Calculated properties

We ran r²SCAN+rVV10 on Zr2SBr2 (space group R3m) and found that its cell volume (hexagonal axes) is 328.8 Å³ and its number of atoms in the cell is 15.
We ran PBEsol on Sr3Zn6SbAs5 (space group P31m) and found that its unit-cell volume (Z = 1) is 339.0 Å³.
When GaSiSr₂ (space group Amm2) is calculated with MS2, the volume of the conventional unit cell is 235.1 Å³ and the number of formula units Z is 2.
We ran r2SCAN on Co₅Pd₃ (space group Pmmm) and found that its cell volume is 199.5 Å³ and its number of formula units Z is 2.
We ran r2SCAN on TiIrPt6BeSi (space group I4mm) and found that its cell volume is 292.2 Å³, its number of formula units Z is 2 and its volume per atom is 14.61 Å³.
When NaSbSeTe (space group R3m) is calculated with PBE, the volume of the unit cell (hexagonal axes, Z = 3) is 352.0 Å³.
When Y2SeSTe (space group Imm2) is calculated with LDA, the unit cell volume (10 atoms) is 288.4 Å³ and the volume per atom is 28.84 Å³.
We ran PBE on CaF₂ (space group Pnma) and found that its unit-cell volume (Z = 4) is 154.8 Å³.
We ran HSE06+D3 on Rb₂Te₅ (space group C2/m) and found that its unit cell volume is 508.3 Å³ and its number of formula units Z is 2.
We ran PBEsol on Cr2TaNbO8 (space group Imm2) and found that its cell volume is 257.3 Å³, its number of formula units Z is 2 and its volume per atom is 10.72 Å³.
When IrLi₃ (space group Fm-3m) is calculated with LDA, the cell volume (Z = 4) is 195.7 Å³.
We ran r2SCAN on Ba₂GaPd₃ (space group Cmcm) and found that its unit cell volume is 630.7 Å³ and its number of atoms in the cell is 24.
We ran r2SCAN on AgRb₃Si₄ (space group Pmmn) and found that its volume of the unit cell is 516.0 Å³, its number of formula units Z is 2 and its volume per atom is 32.25 Å³.
When RuPdSb (space group F-43m) is calculated with MS-B86bl, the cell volume V (12 atoms) is 220.1 Å³.
When Sc2GaCu3O6 (space group C2/m) is calculated with r2SCAN, the cell volume V (Z = 2) is 293.2 Å³.
When Al₅AuSi₄ (space group Cmcm) is calculated with r2SCAN, the unit cell volume (40 atoms) is 747.6 Å³.
We ran r2SCAN on F₆MgRb₂Zn (space group P4/mmm) and found that its unit cell volume is 136.2 Å³ and its number of atoms in the cell is 10.
We ran r²SCAN+rVV10 on LiLu₂RbS₄ (space group R-3m) and found that its volume of the conventional unit cell (hexagonal axes) is 535.4 Å³ and its number of atoms in the cell is 24.
When Br₂Sr₂Te (space group P-3m1) is calculated with HSE06, the cell volume (Z = 1) is 191.7 Å³ and the volume per atom is 38.35 Å³.
When SrAgGe (space group P-6m2) is calculated with r2SCAN, the conventional cell volume is 74.55 Å³, the number of atoms in the cell is 3 and the volume per atom is 24.85 Å³.
We ran r2SCAN on InN₄Sc₂Y (space group R-3m) and found that its conventional cell volume (hexagonal axes, Z = 3) is 301.3 Å³ and its volume per atom is 12.55 Å³.
We ran PBEsol on Rb3RhO4 (space group I4/mmm) and found that its cell volume V is 307.3 Å³ and its number of atoms in the cell is 16.
We ran BEEF-vdW on Fe₂Ga₂S₅ (space group P-3m1) (remark: not the ground state) and found that its unit cell volume (9 atoms) is 180.1 Å³.
We ran BEEF-vdW on delafossite CoO₂Pt and found that its unit-cell volume (hexagonal axes) is 129.1 Å³ and its number of atoms in the cell is 12.
When Fe₃V (space group Pm-3m) is calculated with WC (remark: doubtful), the volume of the conventional unit cell is 43.71 Å³ and the number of formula units Z is 1.
When HfPd₈Zr₃ (space group Immm) is calculated with PBEsol, the volume of the unit cell is 400.3 Å³, the number of formula units Z is 2 and the volume per atom is 16.68 Å³.
We ran CHGNet 0.3.0 (machine-learned potential) on Ag₂GeTe₃ (space group Cmc2₁) (remark: doubtful: it relaxed to a cell whose proportions differ from the given one's by over 8%) and found that its unit cell volume (Z = 4) is 750.1 Å³ and its volume per atom is 31.26 Å³.
We ran rVV10 on GeO₂Sn (space group P4/nmm) and found that its unit cell volume is 134.6 Å³ and its number of formula units Z is 2.
We ran PET-OMAD-S (machine-learned potential) on Sc3RuIr2In3 (space group P-62m) and found that its volume of the unit cell (Z = 1) is 162.7 Å³.
We ran r²SCAN+rVV10 on Ga₄Hg₃In₂S₁₂ (space group I-4) and found that its conventional cell volume is 990.8 Å³, its number of formula units Z is 2 and its volume per atom is 23.59 Å³.
We ran r2SCAN on F₆SbSn (space group Fm-3m) and found that its unit-cell volume (32 atoms) is 649.9 Å³.
We ran PBEsol on Ba₃Hf₂O₉Zr (space group P4/mmm) and found that its volume of the conventional unit cell (15 atoms) is 216.9 Å³.